Computed values

| Crystal | Space group | Theory | Result |
|---|---|---|---|
| Rh4Zn3Ga | P4/mmm | r2SCAN meta-GGA | Rh 4d PDOS at EF (states/eV/Rh atom) 0.53; Zn 3d PDOS at EF (states/eV/Zn atom) 0.018; Ga 4s PDOS at EF (states/eV/Ga atom) 0.040; Ga 4p PDOS at EF (states/eV/Ga atom) 0.17 |
| SrAuAl | P63/mmc, No. 194 | r2SCAN meta-GGA | Sr 4d PDOS at EF (states/eV/Sr atom) 0.49; Au 5d PDOS at EF (states/eV/Au atom) 0.095; Al 3p PDOS at EF (states/eV/Al atom) 1.08 |
| La6ZnSe5 | C2/m, No. 12 | r2SCAN+rVV10 | La 5d PDOS at EF (states/eV/La atom) 0.68; La 4f PDOS at EF (states/eV/La atom) 0.14; Zn 3d PDOS at EF (states/eV/Zn atom) 0.014; Se 4p PDOS at EF (states/eV/Se atom) 0.075 |
| Li4Y3US8 | R-3m, No. 166 | r2SCAN meta-GGA | Y 4d PDOS at EF (states/eV/Y atom) 0.031; U 6d PDOS at EF (states/eV/U atom) 0.032; U 5f PDOS at EF (states/eV/U atom) 0.50; S 3p PDOS at EF (states/eV/S atom) 0.011 |
| AgInGa2 | C2/m | r2SCAN meta-GGA | Ag 4d PDOS at EF (states/eV/Ag atom) 0.061; In 5s PDOS at EF (states/eV/In atom) 0.091; In 5p PDOS at EF (states/eV/In atom) 0.26; Ga 4s PDOS at EF (states/eV/Ga atom) 0.088; Ga 4p PDOS at EF (states/eV/Ga atom) 0.31 |
| Sr5In2Ga | Pbam | r2SCAN meta-GGA | Sr 4d PDOS at EF (states/eV/Sr atom) 0.38; In 5s PDOS at EF (states/eV/In atom) 0.024; In 5p PDOS at EF (states/eV/In atom) 0.69; Ga 4s PDOS at EF (states/eV/Ga atom) 0.014; Ga 4p PDOS at EF (states/eV/Ga atom) 0.57 |
| Sr2Au15Sn2 | R-3m, No. 166 | r2SCAN meta-GGA | Sr 4d PDOS at EF (states/eV/Sr atom) 0.32; Au 5d PDOS at EF (states/eV/Au atom) 0.087; Sn 5s PDOS at EF (states/eV/Sn atom) 0.037; Sn 5p PDOS at EF (states/eV/Sn atom) 0.56 |
| Ca3Mg4Au4 | Immm | r2SCAN meta-GGA | Ca 3d PDOS at EF (states/eV/Ca atom) 0.49; Au 5d PDOS at EF (states/eV/Au atom) 0.036 |
| Rh6Ga5Al | Immm, No. 71 | r2SCAN meta-GGA | Rh 4d PDOS at EF (states/eV/Rh atom) 0.39; Ga 4s PDOS at EF (states/eV/Ga atom) 0.041; Ga 4p PDOS at EF (states/eV/Ga atom) 0.16; Al 3p PDOS at EF (states/eV/Al atom) 0.14 |
| ScZrRuPd | F-43m, No. 216 | r2SCAN meta-GGA | Sc 3d PDOS at EF (states/eV/Sc atom) 0.53; Zr 4d PDOS at EF (states/eV/Zr atom) 0.91; Ru 4d PDOS at EF (states/eV/Ru atom) 0.45; Pd 4d PDOS at EF (states/eV/Pd atom) 0.35 |
| NbMnPd2 | P4/mmm, No. 123 | r2SCAN meta-GGA | Nb 4d PDOS at EF (states/eV/Nb atom) 0.66; Mn 3d PDOS at EF (states/eV/Mn atom) 0.34; Pd 4d PDOS at EF (states/eV/Pd atom) 0.20 |
| MAX-phase Sc2GaC | - | r2SCAN meta-GGA | Sc 3d PDOS at EF (states/eV/Sc atom) 0.47; Ga 4s PDOS at EF (states/eV/Ga atom) 0.045; Ga 4p PDOS at EF (states/eV/Ga atom) 1.07; C 2p PDOS at EF (states/eV/C atom) 0.079 |